monoclinic Sr2FeO4 [P21/c] / r2SCAN+U / net magnetic moment 0.00 μB/formula unit